| Crystal | Space group | Functional | Result |
|---|---|---|---|
| 2H-WS2 | - | r²SCAN+rVV10 | volume of the conventional unit cell 108.8 Å³; number of formula units Z 2 |
| Al5P2As3 | Imm2 | r²SCAN | unit cell volume 437.4 Å³; number of formula units Z 2 |